According to r2SCAN with HSE06 band edges, a nitrogen substitutional on oxygen (NO) in Zn$_{2}$SiO$_{4}$ phase II has a luminescence band width at room temperature for capture of a hole by the defect with charge -1 of 0.68 eV.

According to r2SCAN meta-GGA, RbSrScF$_{6}$ (Imma, orthorhombic) has an E_above_hull of 69 meV atom⁻¹, a crystal binding energy relative to isolated atoms of 5.27 eV per atom and a density ρ of 3.48 g cm⁻³.

According to DFT (PBEsol), BaCaV$_{2}$O$_{7}$ (C2, monoclinic) has a computed direct band gap of 3.445 eV.

According to r2SCAN meta-GGA, FeAl$_{6}$Ge$_{2}$ (P$\bar{6}$2m, hexagonal) has an average volume per atom of 15.8 Å³/atom.

At the r2SCAN+rVV10 level, Cs$_{2}$HgSiTe$_{4}$ (I$\bar{4}$2m, tetragonal) shows a shear modulus of 9.4 GPa, a Young's modulus E of 24.4 GPa, a Poisson ratio of 0.29, a density ρ of 5.56 g cm⁻³, a B of 19.3 GPa and a universal elastic anisotropy (A$_{U}$) of 1.0.

According to r2SCAN+D4, full-Heusler Ru$_{2}$VSi has a formation enthalpy of -0.66 eV per atom.

At the r2SCAN meta-GGA level, Sc$_{3}$IrO$_{6}$ (R$\bar{3}$, rhombohedral) shows an electric field gradient (EFG) V$_{zz}$ at scandium nuclei of -2.89 ×10²¹ V/m², an EFG asymmetry parameter η at the Sc site of 0.96, a magnitude of C$_{Q}$(Sc) of 15.4 MHz and a highest ν$_{NQR}$(Sc) of 2.97 MHz.

At the r2SCAN meta-GGA level, a Cu$_{2}$ZnSiSe$_{2}$S$_{2}$(010) slab (Pmn2$_{1}$, orthorhombic) shows a specific surface energy of 0.29 J/m².